Calculated properties

According to DFT-r2SCAN, NiCuSn2 (No. 11) has an absorption cross section per particle volume (C_abs/V) for a small sphere immersed in water, 400 to 700 nm of 13 μm²/μm³ and an absorption cross section per particle volume (C_abs/V) for a small sphere immersed in water, 700 to 1350 nm of 3.5 μm²/μm³.

According to r2SCAN with spin–orbit coupling, Rb2CoPd2S4 (No. 69) has an anisotropy constant K of 0.35 MJ/m³ and a magnetocrystalline anisotropy energy of 0.46 meV per magnetic atom.